DFT results

| formula | space group | theory | remark | result |
|---|---|---|---|---|
| RbTlSe | R3m | DFT-r2SCAN | - | unit-cell volume (hexagonal axes) 339.0 Å³; number of atoms in the cell 9 |
| MgBeZnTe<sub>3</sub> | P3m1, no. 156 | DFT-PBEsol | - | cell volume V 165.4 Å³; number of formula units Z 1 |
| ScMgAgAu | F-43m, no. 216 | DFT-r2SCAN | - | volume of the unit cell 296.5 Å³; number of atoms in the cell 16; volume per atom 18.53 Å³ |
| iridium disulfide (IrS<sub>2</sub>) | Pnma, no. 62 | HSE06+D3 | - | conventional cell volume 383.0 Å³; number of atoms in the cell 24 |
| Zr<sub>3</sub>CN<sub>2</sub> | P-3m1, no. 164 | DFT-r2SCAN | - | cell volume (6 atoms) 74.46 Å³; volume per atom 12.41 Å³ |
| HfZr3S2Se6 | Pm | PBE+D3(BJ) | - | volume of the unit cell 284.8 Å³; number of atoms in the cell 12 |
| Bi2O2Se | I4/mmm | PET-OMAD-S (machine-learned potential) | - | unit cell volume (10 atoms) 181.9 Å³ |
| hexagonal perovskite Ba3CeRu2O9 | - | DFT-r2SCAN | - | unit-cell volume 442.8 Å³; number of atoms in the cell 30 |
| GeSiO<sub>4</sub> | P2<sub>1</sub>, no. 4 | DFT-PBEsol | - | volume of the conventional unit cell 176.8 Å³; number of formula units Z 2 |
| Th<sub>2</sub>CN | R-3m, no. 166 | DFT-r2SCAN | - | unit-cell volume (hexagonal axes) 220.9 Å³; number of formula units Z 3 |
| RbNpIrO<sub>6</sub> | Imma, no. 74 | DFT-r2SCAN | - | cell volume (Z = 4) 586.4 Å³ |
| CaLaNi<sub>2</sub>Si<sub>4</sub> | Amm2, no. 38 | DFT-HSE06 | - | cell volume V (16 atoms) 276.5 Å³; volume per atom 17.28 Å³ |
| ScTiRhPt | F-43m, no. 216 | DFT-r2SCAN | - | conventional cell volume 259.0 Å³; number of formula units Z 4 |
| Rb<sub>2</sub>SrCl<sub>4</sub> | C2, no. 5 | DFT-r2SCAN | - | cell volume V 859.9 Å³; number of formula units Z 4 |
| Rb<sub>2</sub>CuAuC<sub>4</sub> | Pmmm, no. 47 | DFT (LDA) | doubtful: it relaxed to a cell whose proportions differ from the given one's by over 8% | unit cell volume 187.5 Å³; number of atoms in the cell 8 |
| CsSr<sub>2</sub>SbO<sub>5</sub> | Immm, no. 71 | MACE-MPA-0 (machine-learned potential) | - | unit cell volume 307.1 Å³; number of formula units Z 2 |
| Mg3BN3 | P-6m2 | DFT-HSE06 | - | unit-cell volume (Z = 1) 86.59 Å³; volume per atom 12.37 Å³ |
| C20H12N2O8 | P-1 | r²SCAN+rVV10 | - | volume of the unit cell (Z = 1) 409.9 Å³ |
| Hg<sub>2</sub>SeTe | P3m1, no. 156 | MACE-MPA-0 (machine-learned potential) | - | unit cell volume 272.5 Å³; number of formula units Z 2 |
| PtPdNi<sub>2</sub>Si<sub>2</sub> | P3m1, no. 156 | MACE-MPA-0 (machine-learned potential) | - | cell volume V 81.73 Å³; number of atoms in the cell 6; volume per atom 13.62 Å³ |
| Na<sub>2</sub>S<sub>4</sub>O<sub>6</sub>·2H<sub>2</sub>O | C2, no. 5 | r²SCAN+rVV10 | - | volume of the unit cell (Z = 2) 459.0 Å³ |
| m-zirconium dioxide | - | PET-OMat-S (machine-learned potential) | - | volume of the conventional unit cell (Z = 4) 144.5 Å³; volume per atom 12.04 Å³ |
| Mn4MoN5 | R3m | DFT-r2SCAN | - | volume of the conventional unit cell (hexagonal axes) 285.0 Å³; number of formula units Z 3 |
| RbPtO<sub>6</sub>I | P312, no. 149 | DFT (LDA) | - | conventional cell volume (9 atoms) 142.7 Å³ |
| Y<sub>3</sub>Zn<sub>2</sub>Al | C2/m, no. 12 | DFT-PBEsol | - | cell volume V (Z = 2) 266.4 Å³; volume per atom 22.20 Å³ |
| Al3BO6 | Pnma | DFT-HSE06 | - | unit cell volume 329.2 Å³; number of atoms in the cell 40 |
| Cs<sub>2</sub>Cd<sub>5</sub>Te<sub>6</sub> | P-4m2, no. 115 | r²SCAN+rVV10 | - | unit cell volume (13 atoms) 497.5 Å³ |
| Co8Cu | I4/mmm | DFT-r2SCAN | - | volume of the unit cell (18 atoms) 196.2 Å³; volume per atom 10.90 Å³ |
| C<sub>16</sub>H<sub>11</sub>IS | P1, no. 1 | r²SCAN+D3(BJ) | - | unit cell volume 329.5 Å³; number of formula units Z 1 |
| Sr<sub>3</sub>PtI<sub>4</sub> | P6<sub>3</sub>/m, no. 176 | r²SCAN+rVV10 | - | cell volume (16 atoms) 563.0 Å³ |
| NbMoPt<sub>6</sub> | P-6m2, no. 187 | DFT-PBEsol | - | conventional cell volume (8 atoms) 121.5 Å³ |
| melilite-type Sr<sub>2</sub>CdGe<sub>2</sub>OS<sub>6</sub> | - | DFT-HSE06 | - | unit cell volume 586.3 Å³; number of formula units Z 2 |